First-principles data

Task: estimate the r2SCAN with HSE06 band edges result for a TiSi/Si(100) Schottky contact, with Se segregation (remark: this method failed its lab check).
Answer: n-SBH 0.35 eV and p-SBH 0.77 eV